- LiCl (space group P63/mmc): diffusion Monte Carlo on cohesion (with LDA's fixed nodes) E_coh (DMC) 3.57 eV/atom; vs measured: LiCl (Fm-3m): cohesive energy 682 kJ/mol (heats of formation)
- cubic Li₂BeF₄ (space group Fd3̄m): diffusion Monte Carlo on cohesion (with LDA's fixed nodes) E_coh (DMC) 4.78 eV/atom